DFT results

## Li2HgI4 (space group I-42m)
r²SCAN+rVV10 results
energy above hull: 9 meV/atom
cohesive energy: 2.31 eV/atom
density: 4.82 g/cm³
formation energy with spin-orbit coupling: -0.904 eV/atom

## Sr4IrSn (space group C2/c)
DFT (r2SCAN) results
energy above hull: 89 meV/atom
cohesive energy: 3.35 eV/atom
density: 5.15 g/cm³
formation energy with spin-orbit coupling: -0.406 eV/atom

## NaCrU2O8 (space group Cmmm)
r²SCAN+U results
energy above hull: 71 meV/atom
density: 7.32 g/cm³

## Ac3NbO6Cl3 (space group P21/m)
DFT (r2SCAN) results
energy above hull: 21 meV/atom
cohesive energy: 6.15 eV/atom
density: 6.98 g/cm³
formation energy with spin-orbit coupling: -3.224 eV/atom